Calculated properties

HfTaFe₃Co [R3m, no. 160] | DFT-r2SCAN | net moment m per formula unit 7.0 μB
Tl₃NbSe₄ [I4̄3m, no. 217] | HSEsol | magnetic moment 0.00 μB/formula unit